Calculated properties

Compound; Symmetry; System; Functional; Remark; Result
CaFeLaNiO₆; Pc; -; r2SCAN+U; -; "electrons per atom (filled shells, La 5d) 1.2; band centre from the Fermi level (filled shells, La 5d) -3.34 eV; electrons per atom (filled shells, La 4f) 0.2; band centre from the Fermi level (filled shells, La 4f) -2.32 eV; electrons per atom (filled shells, Ni 3d) 8.1; band centre from the Fermi level (filled shells, Ni 3d) -3.57 eV"
rock salt ytterbium monosulfide; -; -; DFT (r2SCAN); -; "elastic constant (C11) 179 GPa; elastic constant (C12) 12.1 GPa; elastic constant (C44) 42.0 GPa"
AlB₂P₃; P3m1; +0.75% [0001] uniaxial strain; hybrid DFT (HSE06); -; "lattice constant a 3.389 Å; lattice constant c 8.658 Å; density 2.729 g/cm³; mean distance to the nearest neighbour 2.030 Å; shortest distance from Al to its first shell of neighbours 2.230 Å; longest distance from Al to its first shell of neighbours 2.389 Å"
calcium iridium boride (Ca₂Ir₅B₄); Fmmm; (111) face, top layer Ir, then Ca and, on the other side, top layer Ca, then B; DFT (r2SCAN); -; "mean surface energy 2.16 J/m²; mean tensile surface stress averaged over directions 1.2 N/m"
intermetallic Zr₂PdPtAl₂; P6̄m2; -; DFT (r2SCAN); -; "colour CIELAB (L*) 77; colour CIELAB (a*) 4; colour CIELAB (b*) -3; colour CIELAB (C*) 5"
STAS (Al₃O₁₄Si₂Sr₃Ta); -; -; DFT (r2SCAN); -; "quadrupole coupling size (Al) 7.90 MHz; highest NQR line (Al) 2.37 MHz; field gradient Vzz (Ta) -11.7 ×10²¹ V/m²; field gradient's asymmetry (Ta) 0.00; quadrupole coupling size (Ta) 897 MHz; highest NQR line (Ta) 192 MHz"
Ti3CuIn; C2/m; -; DFT (r2SCAN); -; "quadrupole coupling size (In) 220 MHz; highest NQR line (In) 35.4 MHz"
As₄Mg₃Rb₂Si; C222; -; r2SCAN+rVV10; -; "elastic constant (C44) 10.5 GPa; elastic constant (C55) 29.8 GPa; elastic constant (C66) 12.2 GPa"
CdMg₂S₂Se; Cmc2₁; N dopant on a S site (N_S), optimal growth conditions for forming the defect; r2SCAN+rVV10 with HSE06 band edges; -; formation energy with Fermi level in mid gap 2.07 eV
hafnium niobium germanide (HfNbGe); Pnma; -; DFT (r2SCAN); -; "permittivity at 633 nm (ε1) 3.3; permittivity at 633 nm (ε2) 21"
gold gallium oxide (AuGaO₂); R3̄m; evaluated at temperature T = 300 K; DFT (r2SCAN); -; "lattice thermal conductivity 23 W/(m K); isotopically pure lattice thermal conductivity 23 W/(m K); lattice thermal conductivity in 100 nm grains 13 W/(m K); lattice thermal diffusivity 8.4 mm²/s; isochoric heat capacity 2.74 MJ/(m³ K); heat capacity weighted anharmonic linewidth percent of frequency 1.4"
magnesium bismuth telluride (Mg₇BiTe₈); Cm; closely spaced impurity pair; DFT (LDA); doubtful: it includes the strain energy of another functional's geometry; interaction energy of the pair (negative for attraction) -1.413 eV
intermetallic Sr₂Pd₄Zn₃Al; P4̄m2; neutral Zn-site vacancy (V_Zn) (5-fold site), supercell size: 30 atoms; MGGAC; -; density of states within about 0.4 eV of the Fermi level 0.371 states/eV per atom
B₄F₂₄H₁₆Si₆Ti; I222; -; r2SCAN+rVV10; -; net magnetic moment 0.0 μB per atom
intermetallic Ru₂CoNi₂Al₃; R3m; neutral Ni-on-Co antisite (Ni_Co), supercell size: 32 atoms; DFT (r2SCAN); -; "mean outward shift of the defect site's first shell of neighbours 0.000 Å; largest shift of a host atom 0.016 Å"
cesium strontium titanium fluoride (CsSrTiF₆); Imma; -; r2SCAN+U; -; "mean Bader basin volume (Cs) 36.7 Å³; mean Bader basin volume (Sr) 17.0 Å³; mean Bader basin volume (Ti) 8.2 Å³; mean Bader basin volume (F) 16.5 Å³"
intermetallic Mg₂ZrNi; P4mm; -; DFT (r2SCAN); -; bulk modulus 63 GPa
calcium indate; Fd3̄m; hole carriers; HSE06 + spin-orbit coupling; -; "Seebeck coefficient at 900 K (doping 1e+18 per cm³) 888 μV/K; Seebeck coefficient at 900 K (doping 1e+19 per cm³) 690 μV/K; Seebeck coefficient at 900 K (doping 1e+20 per cm³) 491 μV/K; Seebeck coefficient at 900 K (doping 1e+21 per cm³) 292 μV/K"
Ga3AsSe3; Cm; -; r2SCAN+rVV10; -; "mean Bader charge (Ga) 0.96 e; mean Bader charge (As) -0.76 e; mean Bader charge (Se) -0.71 e"
intermetallic AgZn₂; Cmcm; -; DFT (r2SCAN); -; resistivity times mean free path along worst axis 10.9 ×10⁻¹⁶ Ω m²
HfO2; Pca21; Al on Hf's site next to Al on Hf's site; PBE0; the host may rearrange around Al_Hf–Al_Hf(0); binding energy (positive if they attract) (Al_Hf(0) + Al_Hf(0) → Al_Hf–Al_Hf(0)) 1.43 eV
Mo substituting for Co at the sevenfold-coordinated CoSi₂(001)/Si(001) interface; -; areal density 0.84 × 10¹⁴ cm⁻²; DFT (r2SCAN); "another sort of site lies lower; an idealized interface; this method failed its lab check"; shift of the electron barrier (doped less clean) -0.05 eV
zinc aluminum telluride (Zn₃Al₂Te₆); R3; -; mTASK; -; mean electron effective mass 0.21 electron masses
GaPS₃Se; P1; Mg dopant on a Ga site (Mg_Ga), optimal growth conditions for forming the defect; r2SCAN with HSE06 band edges; further charges may be stable; "formation energy with Fermi level at valence band top (charge 0) 1.46 eV; formation energy with Fermi level at valence band top (charge -1) 2.20 eV"
NpO₈Se₂Sr; P1̄; -; r2SCAN+U; -; "mean Bader charge (Sr) 1.69 e; mean Bader charge (Np) 2.93 e; mean Bader charge (Se) 2.09 e; mean Bader charge (O) -1.10 e"
barium oxide (BaO₃); Aea2; (011) face, top layer half a plane of O, then Ba, from the bulk band edges; DFT (r2SCAN); -; surface electron affinity 0.9 eV
zirconium nickel antimonide (Zr₃NiSb₇); Pnma; -; DFT (r2SCAN); -; "permittivity at 633 nm (ε1) 8.0; permittivity at 633 nm (ε2) 27"
Sr3BiN; Pm-3m; Te on Bi's site; hybrid DFT (HSE06); -; "transition level above valence band (+1/0) 0.92 eV; transition level below conduction band (+1/0) 0.00 eV"
neodymium carbodiimide; C2/m; -; hybrid DFT (HSE06); 4f levels left out; calculated least direct gap 3.69 eV
I4/mmm WSi₂ (001) on I4/mmm Ca₂ZnN₂ (001); -; -; r2SCAN+rVV10 with HSE06 band edges; this method failed a lab check: a barrier's change between two metals on one substrate; "electron barrier 0.92 eV; hole barrier 0.68 eV"
lanthanum scandium gold germanide (La₂ScAu₃Ge₄); P4̄m2; -; DFT (r2SCAN); -; "permittivity at 633 nm (ε1) 7.3; permittivity at 633 nm (ε2) 21"
Cu₃S₂TaTe₂; Cmm2; -; DFT (r2SCAN); -; distance to the next valence band 0.00 eV